1. wolframite-type VInO4, oxygen vacancy defect (Va_O), Wyckoff position 4g (0.29, 0.4, 0.04): r2SCAN with HSE06 band edges (remark: further charges may be stable) transition level above valence band (+2/+1) 2.42 eV, transition level below conduction band (+2/+1) 0.61 eV, transition level above valence band (+1/0) 2.59 eV, transition level below conduction band (+1/0) 0.44 eV
2. bixbyite In2O3, gallium–molybdenum complex (Ga_In–Mo_In): r²SCAN transition level above valence band (+3/+2) 1.12 eV, transition level above valence band (+2/+1) 1.85 eV
3. orthorhombic perovskite ZrCaO3, oxygen vacancy defect (Vac_O), Wyckoff 4c, x = 0.46, y = 0.25, z = 0.61: DD-RSH-CAM (remark: further charges may be stable) transition level above valence band (+2/+1) 4.54 eV, transition level below conduction band (+2/+1) 2.48 eV, transition level above valence band (+1/0) 5.47 eV, transition level below conduction band (+1/0) 1.55 eV
4. ordered MgTe0.5S0.5 [#156], hydrogen interstitial (H_i): r2SCAN+rVV10 with HSE06 band edges transition level above valence band (+1/-1) 1.15 eV, transition level below conduction band (+1/-1) 1.25 eV